First-principles data

Crystal, Space group, Functional, Result
vacancy-ordered double perovskite Cs2HfCl6, -, r²SCAN+rVV10, cell volume V 1090 Å³; number of atoms in the cell 36
monoclinic BiRuS, No. 14, DFT (r2SCAN), conventional cell volume 236.4 Å³; number of formula units Z 4